Formula	Space group	Functional	Remark	Result
S18Zn19	P3m1, no. 156	r2SCAN	-	cell volume V 735.2 Å³; number of atoms in the cell 37; volume per atom 19.87 Å³
O12P2SbSr5	P2/m, no. 10	SevenNet-0 (machine-learned potential)	-	unit-cell volume (20 atoms) 254.5 Å³
La6MnN2Zn	I4/mmm, no. 139	r2SCAN	doubtful	cell volume V (Z = 2) 501.1 Å³
GaInV4	C2/m, no. 12	r²SCAN+SOC	-	volume of the conventional unit cell 177.6 Å³; number of formula units Z 2
NbSnTi2	Cmcm, no. 63	r2SCAN	-	unit-cell volume 287.9 Å³; number of atoms in the cell 16; volume per atom 17.99 Å³
HfNTi	Cmmm, no. 65	PBE	-	unit-cell volume 167.3 Å³; number of formula units Z 4
K3Na2O6Re	C2/m, no. 12	r2SCAN	-	unit cell volume (24 atoms) 342.2 Å³
In2MgTe3	R3m, no. 160	r²SCAN+rVV10	-	cell volume V (hexagonal axes, Z = 3) 573.5 Å³
AuCa4Ga	P4/mmm, no. 123	SG4	-	unit cell volume (Z = 1) 174.3 Å³
Cu2SiSrTe4	I222, no. 23	optB88-vdW	-	unit-cell volume (Z = 2) 477.5 Å³; volume per atom 29.85 Å³
Ge4SeTe3	R3m, no. 160	PET-OMAD-S (machine-learned potential)	-	unit cell volume (hexagonal axes) 611.3 Å³; number of formula units Z 3; volume per atom 25.47 Å³
ScTaAlAs	Pm	PBE	-	unit cell volume (8 atoms) 141.1 Å³; volume per atom 17.64 Å³
SnGe2Si	P-4m2	r2SCAN	-	conventional cell volume 99.04 Å³; number of formula units Z 1
Mg2TiO4 (magnesium orthotitanate)	Pbam, no. 55	r2SCAN	-	unit cell volume (14 atoms) 142.7 Å³
AlFe2V	Fm-3m, no. 225	PBEsol	-	unit-cell volume 179.4 Å³; number of atoms in the cell 16
HfTa	R-3m, no. 166	MACE-MPA-0 (machine-learned potential)	-	cell volume (hexagonal axes, Z = 3) 121.1 Å³
Ru2B	Pnnm	PBEsol	-	cell volume V (6 atoms) 69.10 Å³
N3Sc2V	Immm, no. 71	PBEsol	-	cell volume V 121.2 Å³; number of atoms in the cell 12; volume per atom 10.10 Å³
GeZr2	I4/mcm, no. 140	r²SCAN+SOC	-	unit cell volume (Z = 4) 240.4 Å³
wurtzite mercury sulfide	-	r2SCAN	-	unit cell volume (Z = 2) 104.3 Å³
Co3Ti4W	P4/mmm, no. 123	MACE-MPA-0 (machine-learned potential)	-	volume of the unit cell 111.2 Å³; number of formula units Z 1; volume per atom 13.90 Å³
LiInTe2 (lithium indium telluride)	P3m1, no. 156	PET-MAD-S 1.6 (machine-learned potential)	-	cell volume V 131.4 Å³; number of formula units Z 1
Hg2Mg4Pd	R-3m, no. 166	BEEF-vdW	-	cell volume (hexagonal axes, 21 atoms) 453.8 Å³; volume per atom 21.61 Å³
Cd3S2Se2Zn	R3m, no. 160	LDA	-	unit cell volume (hexagonal axes) 581.4 Å³; number of formula units Z 3